Computed values

- CsRuSe2 (C2/c): r2SCAN formation enthalpy -0.73 eV/atom
- SbNH3Cl7 (R3): r2SCAN+D4 formation enthalpy -0.68 eV/atom
- BiHg2BeF7 (Pc): HSE06 formation enthalpy -2.25 eV/atom
- Ta3Mn4C7 (Cmcm): PBE formation enthalpy 0.20 eV/atom
- CsPd3Tl2Pb3 (P3m1): r2SCAN formation enthalpy -0.24 eV/atom
- KBO2 (Pnma): r2SCAN formation enthalpy -2.42 eV/atom; vs measured: KBO2 (R-3c): formation enthalpy = -981.6 kJ/mol (298.15 K)
- Au2P3 (C2/m): r2SCAN+rVV10 formation enthalpy -0.14 eV/atom; vs measured: formation enthalpy = -102.5 kJ/mol (298 K)
- FeCoSi (Pnma): PBE formation enthalpy -0.37 eV/atom
- PrPdSb (F-43m): r2SCAN formation enthalpy -1.21 eV/atom
- Ni4GaSi (Pmn2_1): PBEsol formation enthalpy -0.51 eV/atom
- Mg3N (P6_322): PBE (remark: doubtful: it includes the strain energy of another functional's geometry) formation enthalpy -0.24 eV/atom
- TaRuN (P4/nmm): PET-OMat-S (machine-learned potential) formation enthalpy -0.64 eV/atom
- Zr2SnN (P6_3/mmc): r2SCAN formation enthalpy -1.22 eV/atom
- MgAl2ZrO6 (P4/mmm): SevenNet-0 (machine-learned potential) formation enthalpy -2.66 eV/atom
- Tl5O2I (P2_1/m): r2SCAN+rVV10 formation enthalpy -0.66 eV/atom
- ZnAl2SiP4 (I-4): r2SCAN formation enthalpy -0.56 eV/atom
- Co3RuSi8 (Pm-3m): r2SCAN (remark: doubtful: it includes the strain energy of another functional's geometry) formation enthalpy -0.35 eV/atom
- Gd3MgH8 (Pm-3m): r2SCAN formation enthalpy -0.59 eV/atom
- NaScW2O8 (C2/c): r2SCAN formation enthalpy -2.68 eV/atom
- MgMnF4 (Cmc2_1): PBE formation enthalpy -2.83 eV/atom
- Ti3ReB6 (Amm2): r2SCAN formation enthalpy -0.95 eV/atom
- CsTh2Te6 (Amm2): r2SCAN+rVV10 formation enthalpy -1.31 eV/atom
- ScGaO3 (R3c): r2SCAN formation enthalpy -2.92 eV/atom
- CsTc2As2 (I4/mmm): r2SCAN formation enthalpy -0.37 eV/atom